Simulation summary

Compound	Symmetry	Functional	Result
rhombohedral Pd5Ni	R32	PBEsol+DMFT	electronic heat capacity coefficient γ 42.282 mJ/(mol K²)
monoclinic TiPdAu4	C2/m	r2SCAN	energy above hull 44 meV/atom; cohesive energy 4.03 eV/atom; states at Fermi level 0.44 per eV per atom; unenhanced Sommerfeld coefficient 6.18 mJ/(mol K²); density 15.74 g/cm³; formation energy with spin-orbit coupling -0.305 eV/atom
Ti3Mn2Ga6	Pmmn	r2SCAN	energy above hull 7 meV/atom; cohesive energy 3.83 eV/atom; states at Fermi level 0.50 per eV per atom; unenhanced Sommerfeld coefficient 13.0 mJ/(mol K²); density 6.63 g/cm³
CaAg2Se2	P-3m1	PBEsol	lowest optical phonon at the zone centre (negative if imaginary) 65.05 cm⁻¹; mean linear thermal expansion coefficient at 300 K 18.95 10⁻⁶/K; thermal expansion coefficient across the c axis at 300 K 20.72 10⁻⁶/K; thermal expansion coefficient along the c axis at 300 K 15.40 10⁻⁶/K; mean Grüneisen parameter at 300 K 1.907; heat capacity at constant pressure at 300 K 125.00 J/(mol K)